Computed values

| formula | space group | functional | result |
|---|---|---|---|
| C9H8N3O5SV | P21/m | r2SCAN+rVV10 | shortest O–H distance 0.99 angstrom; shortest C–H distance 1.08 angstrom; shortest N–N distance 1.30 angstrom; shortest C–O distance 1.31 angstrom; shortest C–N distance 1.34 angstrom; shortest V–O distance 1.62 angstrom |
| Y2AuSe | Cmcm | DFT (r2SCAN) | ratio of absorption cross-section to particle volume for a small sphere suspended in water at wavelengths of 400 to 700 nm 31 μm²/μm³; ratio of absorption cross-section to particle volume for a small sphere suspended in water at wavelengths of 700 to 1350 nm 8.7 μm²/μm³ |